With r2SCAN+U, we obtain for BaCaCuF₆ (Imma) an E_f of -3.4 eV per atom. With r²SCAN, we obtain for SrAg₃Zn₂ (Cmcm) a main component V_zz of the EFG tensor at Sr of 3.23 ×10²¹ V/m², an EFG asymmetry (Sr) of 0.72, an abs(C_Q) for Sr of 23.8 MHz, a highest ν_NQR(Sr) of 3.80 MHz, a main component V_zz of the EFG tensor at Zn of 1.49 ×10²¹ V/m² and an EFG asymmetry (Zn) of 0.95. Calculations on TiC(100) on a SrNb₄O₆(001) substrate with r2SCAN+rVV10 yield a work of separation W_sep of 2.50 J/m², a smallest cross-interface atomic separation of 2.19 Å and a contact potential difference Φ(TiC) − Φ(SrNb₄O₆) of 1.57 eV. Calculations on YVCo2Sb2 (Pmn21) with r²SCAN yield an effective mass of electrons of 2.30 m_0.